Simulation summary

r2SCAN predicts that ThZn2 in P6/mmm has a Th 6d orbital occupancy per atom of 3.7, an occupied Th 6d band centre relative to EF of -1.94 eV, a Th 5f orbital occupancy per atom of 0.5, an occupied Th 5f band centre relative to EF of -1.18 eV, a Zn 3d orbital occupancy per atom of 9.9 and an occupied Zn 3d band centre relative to EF of -7.29 eV.
r²SCAN+rVV10 predicts that (SnO2)0.736(MgO)0.228(Ga2O3)0.036 glass (remark: a learned potential made the glass; this method failed its lab check; its conductivities tend to be low) has a thermal conductivity (Allen-Feldman, 600 K) of 0.986 W/(m·K).
r2SCAN predicts that ZrTa2Nb in P4/mmm has a density of states at the Fermi energy of 1.37 per eV per atom.
r2SCAN predicts that Ca3Ag2Ga9 in Immm has a shear modulus μ of 44 GPa and an elastic modulus (E) of 108 GPa.
r2SCAN predicts that VAu in P2_1/m has a volume per atom of 15.5 Å³/atom.
PET-OMat-S (machine-learned potential) predicts that InBiSe2 in P4/mmm has a volume per atom of 28.1 Å³/atom.
HSE06 predicts that SrNiSeO6 in P312 (at 4 GPa) has a calculated VBM–CBM gap of 3.16 eV.
HSE06 with spin–orbit coupling predicts that Zn0.125Cd0.1875Mg0.6875Te/HgxCd1−xTe (x = 0.6875), pseudomorphic on MgTe(001) has a conduction-band offset (Hg0.6875Cd0.3125Te minus Zn0.125Cd0.1875Mg0.6875Te) of -1.52 eV, a valence-band offset (Zn0.125Cd0.1875Mg0.6875Te minus Hg0.6875Cd0.3125Te) of -0.812 eV, a calculated Eg(Zn0.125Cd0.1875Mg0.6875Te) of 2.43 eV and a calculated Eg(Hg0.6875Cd0.3125Te) of 0.0917 eV.
r²SCAN0 predicts that Ga2AlPSb2 in I-4m2 has a calculated VBM–CBM gap of 2.02 eV.
HSE06 predicts that Ta2BP (11-20) in P6_3/mmc (6.6 Å film) has a work function of 4.39 eV.
r2SCAN predicts that CdZn3B6O13 in R3m has an E_f of -2.25 eV atom⁻¹.
r²SCAN+rVV10 and r²SCAN gives ordered Ba0.2Sr0.8S in Immm a Frohlich coupling strength for holes of 2.56, a polaron binding energy for holes of 92 meV, a m_pol (holes) of 1.4 mₑ and an average LO phonon energy of 35 meV.
HSE06 predicts that Mg2HgCd3S3Te3 in P31m has a volume per atom of 29.5 Å³/atom.
HSE12s gives η-AuSn4 in Ccce a lowest zone-centre optic mode frequency (negative when imaginary) of 32.57 1/cm.
r²SCAN-L gives Ru2Al3 in I4/mmm (+1.5% uniaxial strain along [100], other dimensions held) a strain energy Es of 3.076 meV/atom and a uniaxial stress (tension positive) of 4.792 GPa.
r2SCAN predicts that Cu13Ga2 in P-1 has a Cu 3d contribution to N(EF) in states per eV per Cu atom of 0.10, a Ga 4s contribution to N(EF) in states per eV per Ga atom of 0.084 and a Ga 4p contribution to N(EF) in states per eV per Ga atom of 0.45.
r²SCAN with HSE06 band edges gives nitrogen incorporated on the oxygen sublattice (N_O) in Sr2Sc2(B2O5)(BO3)2 in P-1 (site 1a at 0 0 0, in the growth that favours it most) (remark: further charges may be stable) a defect formation energy at the valence band maximum (q = 0) of 1.98 eV and a defect formation energy at the valence band maximum (q = -1) of 4.60 eV.
r2SCAN gives KEu2TaO6 in C2/m an absolute value of the spin moment μS at the Eu site (SOC included) of 5.94 Bohr magnetons and a total spin moment M_spin with spin–orbit coupling (SOC) of 11.95 μB per formula unit.
DD-RSH-CAM gives phosphorus incorporated on the silicon sublattice (P_Si) in Zn2SiO4-II an E(+1/0) - E_VBM of 6.76 eV and an E_CBM - E(+1/0) of 0.06 eV.
r2SCAN gives K3GdI6 in P21/c a bulk modulus of 11 GPa.
r2SCAN gives LaNiIrGa2 in P4/nmm a volume per atom of 18.0 Å³/atom.
r2SCAN gives LaRhSe3 in Pnma an electron DOS mass mde of 2.2 mₑ, a NC (300 K) of 8.4e+19 per cm³, an E_CB2 − E_CB1 of 0.00 eV, an effective hole mass of 0.70 mₑ, a valence-band density-of-states effective mass of 0.79 mₑ and a 300 K effective density of valence-band states NV of 1.8e+19 per cm³.
r2SCAN gives Li2CdSiSe2STe in Cm (+2.4% biaxial strain in the (001) plane) (remark: without LO-TO splitting) a highest phonon wavenumber at q = 0 (without LO–TO splitting) of 480 1/cm.
r2SCAN gives La4InN in Cmcm an average partial charge on lanthanum by Bader partitioning of 0.91 e, an average partial charge on indium by Bader partitioning of -1.81 e and an average partial charge on nitrogen by Bader partitioning of -1.84 e.